[DFT-PBE] LuFeB3P (Pbam): unit cell volume (24 atoms) = 252.2 Å³
[DFT-r2SCAN] Ni3Rh4 (I4/mmm): unit-cell volume = 177.0 Å³, number of atoms in the cell = 14